1. zinc manganese sulfide (ZnMnS2) (Cm, No. 8): AM05 cell volume V (Z = 2) 159.4 Å³
2. Ti2TaCu6 intermetallic (P6/mmm, No. 191): r2SCAN conventional cell volume 118.5 Å³, number of formula units Z 1